With rVV10, we obtain for C₁₄H₁₄N₄Se₄ (P1̄) a lowest optical phonon at the zone centre (negative if imaginary) of 43.08 cm⁻¹. Calculations on SrAu3Ga (P63/mmc) with r²SCAN yield a shear modulus of 18.9 GPa, a Young's modulus of 52.4 GPa, a Poisson ratio of 0.39, a density of 11.3 g/cm³, a hydrostatic bulk modulus of 75.3 GPa and a universal anisotropy index of 0.23. With the Bethe-Salpeter equation for an X-ray absorption spectrum (on r2SCAN's bands), we obtain for Ba₃Bi₂O₆ (I4/mmm) (remark: at one of O's 2 sites) a cross-section at the first peak of the O K edge by the Bethe-Salpeter equation of 1.94 Mb. Calculations on Rb₂NaRhBr₆ (P3̄m1) with HSE06 yield a calculated band gap of 3.1 eV. With r2SCAN+rVV10, we obtain for the (011) surface of CuPt2F12 (P-1) (ending in F over F and F) an outer atoms move out from slab middle (F) of -0.04 Å. Calculations on cobalt disilicide (111) (Fm3̄m) deposited on niobium pentoxide (100) (C2/c) with r2SCAN+rVV10 yield a shortest distance across of 1.72 Å and an interface dipole of 0.232 eV. With HSE06, we obtain for Ca₄As₂S (I4̄2d) a calculated band gap of 2.4 eV. Calculations on V2Ru5GaB2 (P4/mbm) with r²SCAN yield a states at the Fermi level of 0.46 per eV per atom.